Within r2SCAN meta-GGA, α-BeSO$_{4}$ (600 K) is found to have a cutoff frequency for 50% of the phonon heat transport in 100 nm grains of 127 cm⁻¹ and a cutoff frequency for 90% of the phonon heat transport in 100 nm grains of 309 cm⁻¹.
Within r2SCAN+rVV10, tetragonal BeIn$_{2}$Cl$_{4}$ (I$\bar{4}$2m, #121) is found to have an enthalpy of formation of -1.34 eV/atom.
Within r2SCAN shifted to the HSE06 gap, cubic LiVFeSi (F$\bar{4}$3m, #216) is found to have a direct optical absorption coefficient α at λ = 589 nm of 100 per μm and a maximum theoretical PV efficiency for a 0.5-micrometer-thick absorber (direct absorption only) of 16.3 %.
Within r2SCAN meta-GGA, hexagonal TbAgPb (P6$_{3}$mc, #186) is found to have an orbital-resolved DOS at E$_{F}$ for Tb 5d (eV⁻¹ per Tb atom) of 0.25, an orbital-resolved DOS at E$_{F}$ for Ag 4d (eV⁻¹ per Ag atom) of 0.022, an orbital-resolved DOS at E$_{F}$ for Pb 6s (eV⁻¹ per Pb atom) of 0.004 and an orbital-resolved DOS at E$_{F}$ for Pb 6p (eV⁻¹ per Pb atom) of 0.076.
trigonal TlTiSbO$_{6}$ (P312, #149) was studied in r2SCAN meta-GGA, where its self-trapped hole level depth equals 1.51 eV and its E$_{ST}$(h⁺) equals 0.547 eV.
Within BEEF-vdW, monoclinic CrCl$_{3}$ (C2/m, #12) is found to have an enthalpy of formation of -1.31 eV/atom. As measured, it has a formation enthalpy of -560 kJ/mol (monoclinic).
orthorhombic Sc$_{3}$Mg$_{2}$Cu$_{2}$ (Cmmm, #65) was studied in r2SCAN meta-GGA, where its volume scaling exponent of the magnetic moment equals 1.53 and its B equals 60.2 GPa.
Within r2SCAN meta-GGA, rhombohedral YNi$_{12}$B$_{6}$ (R$\bar{3}$m, #166) is found to have a shear modulus μ of 106 GPa, an E of 273 GPa, a Poisson ratio of 0.29, a theoretical density of 7.61 g/cm3, a B of 214 GPa and an A$_{U}$ of 0.19.
trigonal Ra$_{3}$CaPb$_{2}$O$_{6}$ (P$\bar{3}$m1, #164) was studied in r2SCAN meta-GGA, where its main component V$_{zz}$ of the EFG tensor at Ca equals -1.06 ×10²¹ V/m², its Ca-site field-gradient asymmetry parameter equals 0.00, its Ca quadrupolar coupling constant C$_{Q}$ (absolute value) equals 1.05 MHz, its highest nuclear quadrupole resonance frequency of calcium equals 0.225 MHz, its main component V$_{zz}$ of the EFG tensor at Pb equals -44.0 ×10²¹ V/m² and its Pb-site field-gradient asymmetry parameter equals 0.00.
Within HSE06 hybrid DFT, hexagonal Tl$_{2}$HfSi$_{3}$O$_{9}$ (P6$_{3}$/m, #176) is found to have a computed bandgap energy of 4.55 eV.
Within r2SCAN meta-GGA, BaLaPd2Sn4 (Amm2) is found to have a main component V$_{zz}$ of the EFG tensor at Ba of 4.10 ×10²¹ V/m², a Ba-site field-gradient asymmetry parameter of 0.61, a Ba quadrupolar coupling constant C$_{Q}$ (absolute value) of 23.4 MHz, a highest nuclear quadrupole resonance frequency of barium of 12.4 MHz, a main component V$_{zz}$ of the EFG tensor at La of 4.31 ×10²¹ V/m² and a La-site field-gradient asymmetry parameter of 0.67.
orthorhombic Cs$_{4}$Zn$_{3}$F$_{10}$ (Cmce, #64) was studied in HSE06 hybrid DFT, where its computed smallest direct gap equals 7.16 eV and its computed electronic band gap E$_{g}$ with SOC included equals 7.16 eV.
Within r2SCAN meta-GGA, Na2BaCd2Sn2 (R-3m) is found to have a C$_{abs}$/V of a small sphere in water (400–700 nm) of 12 μm²/μm³ and a C$_{abs}$/V of a small sphere in water (700–1350 nm) of 3.8 μm²/μm³.
Within r2SCAN meta-GGA, hexagonal Co$_{2}$NiIr$_{3}$ (P$\bar{6}$2m, #189) is found to have a mean atomic volume of 12.9 Å³/atom.
Ca4LaO(BO3)3 (Cm) was studied in HSEsol, where its enthalpy of formation equals -3.15 eV/atom.
orthorhombic SrRu$_{2}$Ga$_{5}$ (Immm, #71) was studied in r2SCAN meta-GGA, where its mean atomic volume equals 18.6 Å³/atom.
Within HSE06 hybrid DFT, a platinum dopant on a tungsten site in alpha-WO$_{3}$ (P4/nmm, #129) (sublattice concentration 1/8) is found to have a computed widest gap in the density of states around E$_{F}$ of 1.566 eV, a computed highest occupied to lowest unoccupied eigenvalue gap of 0.295 eV, a net μ$_{spin}$ per cell of 2 μB and a max. atomic spin moment m$_{s}$ of 0.836 μB. When undoped WO3 (P21/c) is measured, the band gap is 2.7 eV (indirect).
amorphous Fe$_{51}$Co$_{34}$Ta$_{15}$ was studied in r2SCAN meta-GGA (remark: a learned potential made the glass; some cells are partly ordered; this method failed its lab check), where its lattice thermal conductivity κ$_{L}$ at 300 K equals 0.71 W/(m·K).
Within HSE06 hybrid DFT, ZrVB4 (P6/mmm) (remark: doubtful: it includes the strain energy of another functional's geometry) is found to have an enthalpy of formation of -0.91 eV/atom.
A randomly mixed alloy of Zr$_{0.938}$V$_{0.062}$O$_{2}$ (P2$_{1}$/c, #14) was studied in HSE06 hybrid DFT, where its computed bandgap energy equals 3.14 eV.
Within optB88-vdW, orthorhombic ordered SrSe$_{0.8}$Te$_{0.2}$ (Immm, #71) is found to have a computed bandgap energy of 2.25 eV.
Within r2SCAN+rVV10, Pm$\bar{3}$m RuAl (110)/P$\bar{4}$m2 InGaAs$_{2}$ (100) [zincblende (110)] is found to have a shortest film–substrate distance of 2.39 Å and an interface dipole (ID) of 0.520 eV.
Within r2SCAN meta-GGA, tetragonal Ti$_{3}$RhPt$_{2}$ (P4/mmm, #123) (remark: metallic, and in good metals electrons carry most of the heat) is found to have a Pugh's ductility index (B/G) of 2.55, a v$_{l}$ of 5.22 km/s, a shear wave velocity of 2.65 km/s, an average elastic wave velocity v$_{m}$ of 2.97 km/s, a θ$_{D}$ of 357 K and a glass limit of κ$_{lat}$ of 0.95 W/(m·K).
CaFeAgP (P4/nmm) was studied in r2SCAN meta-GGA, where its ⟨V$_{Bader}$⟩(Ca) equals 14.2 Å³, its ⟨V$_{Bader}$⟩(Fe) equals 11.8 Å³, its ⟨V$_{Bader}$⟩(Ag) equals 25.7 Å³ and its ⟨V$_{Bader}$⟩(P) equals 24.5 Å³.